First-principles data

hexagonal TaHfInC in P-6m2, hexagonal / MS0 / cell volume per atom 16.1 Å³ per atom
monoclinic SrCu₃Sn₂ in C2/m, monoclinic / r²SCAN / Fermi-level density of states 0.36 per eV per atom